{"formula": "MoAlSi", "sg": "P3212", "xc": "DFT (PBEsol)", "cell volume V (9 atoms) [Å³]": 126.5, "volume per atom [Å³]": 14.06}
{"formula": "SrCo3O6", "sg": "Cmcm", "xc": "r2SCAN meta-GGA", "cell volume V (Z = 4) [Å³]": 471.6}
{"formula": "Y2Si2S7", "sg": "C2/m", "xc": "DFT (PBEsol)", "cell volume V [Å³]": 521.5, "number of atoms in the cell": 22}
{"formula": "Hf2PtSe6", "sg": "R-3", "xc": "DFT-LDA", "cell volume V (hexagonal axes, Z = 3) [Å³]": 608.7, "volume per atom [Å³]": 22.54}
{"formula": "L10 NiCu", "xc": "PET-OMat-S (machine-learned potential)", "cell volume V [Å³]": 22.37, "number of formula units Z": 1}
{"formula": "C2H8BrN", "sg": "C2/m", "xc": "r2SCAN+D3(BJ)", "cell volume V [Å³]": 473.4, "number of formula units Z": 4}
{"formula": "Na4W5S20", "sg": "P1", "xc": "r2SCAN+rVV10", "cell volume V [Å³]": 675.4, "number of formula units Z": 1, "volume per atom [Å³]": 23.29}
{"formula": "Li2CrOF5", "sg": "Cm", "xc": "DFT (PBEsol)", "cell volume V [Å³]": 203.8, "number of atoms in the cell": 18}
{"formula": "Mo3ReS8", "sg": "Imm2", "xc": "rev-vdW-DF2", "cell volume V [Å³]": 426.0, "number of formula units Z": 2}
{"formula": "CaSnCl4", "sg": "C2/m", "xc": "r2SCAN+rVV10", "cell volume V [Å³]": 342.8, "number of formula units Z": 2}
{"formula": "Ca2ZnCdAs2", "sg": "P2/m", "xc": "r2SCAN meta-GGA", "cell volume V [Å³]": 292.5, "number of atoms in the cell": 12}
{"formula": "MgGaAlSe2STe", "sg": "P1", "xc": "PBEsol+D3(BJ)", "cell volume V [Å³]": 174.4, "number of formula units Z": 1}
{"formula": "Fe7Co5Ni2", "sg": "Cmmm", "xc": "DFT (PBE)", "cell volume V (Z = 2) [Å³]": 323.0, "volume per atom [Å³]": 11.54}
{"formula": "Mg3Sb2As4", "sg": "C2/c", "xc": "r2SCAN+rVV10", "cell volume V [Å³]": 1011, "number of atoms in the cell": 36}
{"formula": "aluminium diboride (AlB2)", "sg": "P6/mmm", "xc": "PBEsol+SOC", "cell volume V (3 atoms) [Å³]": 25.39, "volume per atom [Å³]": 8.462}
{"formula": "LuCo2B2", "sg": "Fddd", "xc": "SevenNet-l3i5 (machine-learned potential)", "cell volume V (Z = 8) [Å³]": 473.0}
{"formula": "HgZn2S2Te", "sg": "Imm2", "xc": "PET-MAD-S 1.6 (machine-learned potential)", "cell volume V [Å³]": 292.5, "number of atoms in the cell": 12}
{"formula": "Hf4Fe3Pt", "sg": "Pmmm", "xc": "DFT (PBEsol)", "cell volume V (8 atoms) [Å³]": 125.5, "volume per atom [Å³]": 15.69}
{"formula": "TiMoCN", "sg": "P3m1", "xc": "rev-vdW-DF2", "cell volume V [Å³]": 41.17, "number of formula units Z": 1}
{"formula": "InGaAl2Sb4", "sg": "Pm", "xc": "DFT (PBEsol)", "cell volume V [Å³]": 243.1, "number of formula units Z": 1}
{"formula": "β-dipotassium chromate", "xc": "DFT-LDA", "cell volume V (28 atoms) [Å³]": 422.8}
{"formula": "Cd2PbSiAs4", "sg": "I-4", "xc": "r2SCAN+rVV10", "cell volume V (Z = 2) [Å³]": 424.0}
{"formula": "Li12Mn4SO11", "sg": "Amm2", "xc": "DFT (PBEsol)", "remark": "not the ground state", "cell volume V [Å³]": 586.1, "number of atoms in the cell": 56}
{"formula": "LiY2MgRh8", "sg": "P-4m2", "xc": "r2SCAN meta-GGA", "cell volume V [Å³]": 199.4, "number of atoms in the cell": 12}